First-principles data

## C15 HfCo2 (Fd-3m, #227)
PBE results
Co spin moment: 0.74 μ_B